| crystal | symmetry | system | theory | result |
|---|---|---|---|---|
| Ag3Cd4 | #71 | - | DFT (r2SCAN) | formation energy relative to the convex hull 15 meV atom⁻¹; cohesive energy 1.89 eV per atom; density of states at the Fermi energy 0.24 per eV per atom; unrenormalised electronic heat capacity coefficient 3.92 mJ/(mol K²); ρ 9.63 g/cm³ |
| AgCoCu | #107 | at 8 GPa | PBEsol+DMFT | electronic specific heat coefficient 64.74 mJ/(mol K²) |